Calculated properties

crystal	space group	method	result
BeCdGe2As4	I-4	PET-MAD-S 1.6 (machine-learned potential)	Voigt–Reuss–Hill shear modulus 37.01 GPa; Young's modulus (Voigt–Reuss–Hill average) 93.41 GPa; frequency of the highest optical mode at Γ in the computed cell 480.6 cm-1; enthalpy of mixing ΔH_mix from the I-42d end members CdGeAs₂ and BeGeAs₂ 32.31 meV per atom; VRH Poisson's ratio 0.262; isotropic aggregate VP 4.688 km s⁻¹
Cu₆TiVSe₈	P-4m2	r2SCAN	bulk elastic modulus 36 GPa